Q: What does HISS give for monoclinic calcium cadmium arsenide CaCdAs [C2/m, #12]?
A: The mean atomic volume is 25.9 A^3/atom.

Q: What does r²SCAN give for tetragonal ordered Zr$_{3}$In$_{0.5}$Al$_{0.5}$ [P4/mmm, #123]?
A: The ρλ figure of merit along the worst transport axis is 17.6 ×10⁻¹⁶ Ω m².

Task: estimate the r²SCAN+rVV10 result for orthorhombic yttrium scandium antimonide Y$_{3}$ScSb$_{2}$ [Immm, #71].
Answer: bulk modulus K 67 GPa

Task: estimate the r²SCAN result for orthorhombic Pd-Pt-Zn compound Pd$_{3}$Pt$_{2}$Zn$_{3}$ [Immm, #71].
Answer: R(450 nm) 59 %, R(550 nm) 63 %, R(633 nm) 63 % and R(650 nm) 62 %

Q: What does r²SCAN+rVV10 give for NiHf4Te3 [P4/nmm]?
A: The formation enthalpy is -0.61 eV/atom.

Q: What does r²SCAN give for BaCaCu2 [Amm2]?
A: The ρλ figure of merit along the worst transport axis is 29.0 ×10⁻¹⁶ Ω m².

Task: estimate the r²SCAN result for rhombohedral strontium palladium oxide Sr$_{4}$PdO$_{6}$ [R-3c, #167].
Answer: single-axis rms displacement u$_{rms}$ (Sr, 298 K) 0.079 angstrom, single-axis rms displacement u$_{rms}$ (Pd, 298 K) 0.058 angstrom and single-axis rms displacement u$_{rms}$ (O, 298 K) 0.084 angstrom

Q: What does PBEsol give for tetragonal zirconium molybdenum boride ZrMo$_{2}$B$_{2}$ [I4/mmm, #139]?
A: The mean atomic volume is 12.7 A^3/atom.

Q: What does r²SCAN give for orthorhombic rubidium uranium ruthenium oxide RbURuO$_{6}$ [Imma, #74]?
A: The Θ$_{CW}$ is -493 K.

Q: What does r²SCAN with HSE06 band edges give for F$_{\mathrm{O}}$ in dolomite calcium magnesium dicarbonate?
A: The zero-phonon line for hole capture in charge state 0 is 3.84 eV, the structural relaxation energy after a defect of charge 0 captures a hole is 2.68 eV, the mean phonon energy E$_{ph}$ for capture of a hole by the 0 charge state is 70 meV, the lower limit of the Huang-Rhys parameter for hole capture at q = 0 is 38.3, the ΔE$_{b}$ (classical, nonradiative hole capture, q = 0) is 0.13 eV and the emission peak energy for radiative hole capture in charge state 0 is 1.17 eV.

Task: estimate the r²SCAN+rVV10 result for Pm-3m ScAl3(100) on F-43m InAs(100) (remark: this method failed a lab check: work of separation).
Answer: work of separation (WoS) 1.33 J/m^2

Q: What does PBE0 give for a nearest-neighbor Y$_{\mathrm{Hf}}$–Zr$_{\mathrm{Hf}}$ pair in monoclinic hafnium(IV) oxide?
A: The charge-state transition level (0/+) referenced to the VBM is 0.60 eV and the charge-state transition level (-/0) referenced to the VBM is 0.84 eV.

Task: estimate the r²SCAN result for monoclinic copper zirconium telluride Cu$_{2}$ZrTe$_{3}$ [C2/m, #12] (at 6 gigapascals).
Answer: wavenumber of the lowest-lying optical phonon at the Brillouin zone centre (negative if imaginary) 43.29 cm⁻¹

Task: estimate the HSE06 result for C$_{\mathrm{P}}$ in tetragonal In$_{2}$AgPSe$_{2}$ [I-4m2, #119].
Answer: charge-state transition level (-/0) referenced to the VBM 0.06 eV and charge-state transition level (-/0) under the CBM 0.79 eV

Task: estimate the r²SCAN result for Pd2Co3Ni2 [R3m].
Answer: calculated energy gap 0.00 eV

Task: estimate the r²SCAN result for Fe2P-type Mn2P [P-62m] (remark: metallic, and in good metals electrons carry most of the heat).
Answer: B/G 1.28, speed of sound (longitudinal) 6.04 km s⁻¹, transverse sound velocity 3.73 km s⁻¹, average sound speed v$_{avg}$ 4.12 km s⁻¹, Debye temperature T$_{D}$ 529 K and glass limit of κ$_{lat}$ 1.4 W m⁻¹ K⁻¹